DFT results

At the HSE06 level, Al3BO6 (P21) shows a cell volume per atom of 8.2 A^3/atom. At the r2SCAN level, CsMgPtF5 (No. 74) shows a cell volume per atom of 16.4 A^3/atom. According to MS2, ordered Cd0.5Zn0.5S0.5Se0.5 (No. 160) has an electron effective mass of 0.13 m_e. According to r2SCAN+rVV10, RaAl2Te4 (No. 70) has a crystal density of 5.09 g/cm³, an E_hull (compound itself excluded from the hull) of 17 meV/atom and a cohesion energy of 3.76 eV per atom.